formula; space group; system; theory; remark; result
tetragonal O4 Rb2 Sb1 Tl1; I-4, no. 82; -; HSE06; -; "calculated smallest direct gap 3.88 eV; calculated band gap in the presence of spin-orbit coupling 3.57 eV; calculated lowest direct bandgap including spin-orbit interaction 3.76 eV"
YAgSn2Se4; P2/m; electrons; HSE06+SOC; -; "largest ratio of power factor to scattering time at room temperature 17 ×10¹⁰ W/(m K² s); largest ratio of power factor to scattering time at 600 K 46 ×10¹⁰ W/(m K² s); largest ratio of power factor to scattering time at 900 K 78 ×10¹⁰ W/(m K² s)"
cubic Hg1 Mg3 Te4; P-43m, no. 215; -; r2SCAN+SOC; -; "valence-band split-off energy 0.80 eV; spin-orbit-induced spin splitting in the valence band 0.00 meV; conduction-electron spin splitting 0.00 meV"
monoclinic C1 Pd1 Ti3; C2/m, no. 12; -; r2SCAN; -; "mean Ti Bader volume 11.1 Å³; mean Pd Bader volume 23.6 Å³; mean C Bader volume 13.7 Å³"
β-Y(BH4)3; -; -; r2SCAN; -; calculated energy gap 5.07 eV
monoclinic Br5 Pr2; P21/m, no. 11; -; r2SCAN+rVV10; -; "upper limit of the phonon spectrum 198 cm-1; highest longitudinal-optic mode frequency at the Brillouin zone centre 188 cm-1; mean vibrational frequency 111 cm-1; Debye temperature from the mean phonon frequency 214 K; widest phononic band gap 0 cm-1; E_ZPE 20.7 meV per atom"
triclinic C8H8Cu3I3N6S; P-1, no. 2; -; r2SCAN+rVV10; -; "E_above_hull 205 meV per atom; atomization energy per atom 4.49 eV per atom; density 3.30 g/cm^3; spin-orbit-corrected formation energy per atom -0.042 eV per atom"
orthorhombic Cs1 H1 O1; Cmc21, no. 36; +3% (001) biaxial strain; r2SCAN; -; "maximum distance from H to its first-shell neighbors 0.970 Å; ε_⊥ (normal to the (001) plane) -2.843 %"
(001) tetragonal Ba2 Fe3 O8 Y1 surface; P4/mmm, no. 123; -; r2SCAN; may be polar; surface energy σ 1.25 J m⁻²
monoclinic Fe1 O8 Pb1 Se2; C2/m, no. 12; -; r2SCAN+U; -; "E_above_hull 54 meV per atom; density 5.18 g/cm^3; spin-orbit-corrected formation energy per atom -1.075 eV per atom"
NbPd2; Immm; -; r2SCAN; -; B_0 211 GPa
monoclinic Mn9 Mo2 Sc1; C2, no. 5; -; r2SCAN; -; "zz component of the Sc electric-field-gradient tensor in its principal axis system 1.46 ×10²¹ V/m²; η_Q(Sc) 0.32; absolute value of the nuclear quadrupole coupling constant of scandium 7.79 MHz; maximum scandium nuclear quadrupole resonance (NQR) frequency 1.65 MHz; zz component of the Mo electric-field-gradient tensor in its principal axis system 2.85 ×10²¹ V/m²; η_Q(Mo) 0.83"